diffusion Monte Carlo on cohesion (with LDA's fixed nodes) predicts that monoclinic zirconium triselenide (ZrSe$_{3}$) in P2$_{1}$/m has a cohesive energy by diffusion Monte Carlo of 4.63 eV per atom.